DFT results

- Mg2GaPN4 (No. 7), temperature: 600, bands: hse06, carriers: electrons, doping: 19: phonons at Γ and the response to a field (r2SCAN) zero-frequency dielectric constant ε(0) given to AMSET 8.6, effective polar-mode energy E_po 92 meV
- monoclinic Cu2SiS3: phonons at Γ and the response to a field (r2SCAN) zero-frequency dielectric constant ε(0) given to AMSET 9.7, effective polar-mode energy E_po 48 meV